CuAlSTe in I212121 by r2SCAN meta-GGA -> unit-cell volume 361.7 Å³, number of atoms in the cell 16
NaMoO3 in Pnma by r2SCAN meta-GGA -> unit cell volume 226.4 Å³, number of atoms in the cell 20, volume per atom 11.32 Å³
TaNbC2 in P-6m2 by DFT (PBE) -> unit cell volume (4 atoms) 46.45 Å³
U2Pd2Sn in P4/mbm by r2SCAN meta-GGA -> unit cell volume (Z = 2) 228.0 Å³